crystal, symmetry, theory, remark, volume of the unit cell [Å³], number of formula units Z, volume per atom [Å³]
ZrMnNi2, Pmmm, SevenNet-l3i5 (machine-learned potential), not the ground state, 55.06, 1, 13.76